CuLuB<sub>5</sub>O<sub>10</sub> [Ibam] by r2SCAN meta-GGA => energy above the ground-state hull 21 meV/atom, crystal binding energy relative to isolated atoms 6.56 eV atom⁻¹, density ρ 4.56 g/cm³